{"formula": "GdBi2I4Br", "sg": "P2_1/m, no. 11", "xc": "r2SCAN+rVV10", "remark": "the magnetic order is undecided", "net magnetic moment [μB/formula unit]": 7.00}
{"formula": "Mg2Ru2Ge", "sg": "P4/mbm, no. 127", "xc": "PBEsol", "magnetic moment [μB per formula unit]": 0.00}